crystal  symmetry  functional  cohesion energy calculated with SO coupling [eV atom⁻¹]
C₂H₁₂Cl₄N₄O₂OsS₂  No. 81  r2SCAN+rVV10  3.83
OsHCl₆  No. 2  r2SCAN+rVV10  2.93
K₃Ir₂H₉ (potassium iridium hydride)  No. 194  r²SCAN  3.00